DFT results

HMnOCl (Cmc21, No. 36), V_O (q = 0) defect, 32 atoms per supercell by HSE06 => calculated largest spacing between adjacent energy levels near the Fermi level 4.542 eV, calculated HOMO-LUMO gap 4.542 eV, total magnetic moment per cell 0.000 μB, highest spin moment of any atom 4.453 μB